First-principles data

According to DFT-r2SCAN, hexagonal Na-Mg-Sn compound Na2MgSn in P63/mmc (300 K) has a median free path ℓ of the phonons that carry heat of 18 nm, a v_median of heat-carrying phonons of 2.3 km/s and a median lifetime of heat-carrying phonons of 7.3 ps. At the DFT-r2SCAN level, monoclinic Au-Zn-Ga compound AuZnGa2 in P21/m shows an imaginary part of the interband dielectric function at 0.5 eV of 53, an imaginary part of the interband dielectric function at 0.75 eV of 50, an imaginary part of the interband dielectric function at 1 eV of 55, an imaginary part of the interband dielectric function at 1.25 eV of 45, an imaginary part of the interband dielectric function at 1.5 eV of 43 and an imaginary part of the interband dielectric function at 2 eV of 37. At the r²SCAN with HSE06 band edges level, F on O's site in BaGeTeO6 in P312 (remark: further charges may be stable) shows a zero-phonon transition energy for hole capture by the q = -1 defect of 3.71 eV, a relaxation energy E_rel (hole capture, initial charge -1) of 1.40 eV, a mean phonon energy Eph for capture of a hole by the -1 charge state of 52 meV, a Huang–Rhys factor S (lower bound, hole capture, q = -1) of 27.1, a classical hole capture barrier from the configuration coordinate diagram (initial charge -1) of 0.95 eV and an emission peak energy for radiative hole capture in charge state -1 of 2.31 eV. According to r²SCAN+U, triclinic CaCuIrO5 (calcium copper iridium oxide) in P-1 has a ⟨V_Bader⟩(Ca) of 11.6 Å3, a ⟨V_Bader⟩(Cu) of 10.0 Å3, a ⟨V_Bader⟩(Ir) of 10.7 Å3 and a ⟨V_Bader⟩(O) of 12.5 Å3.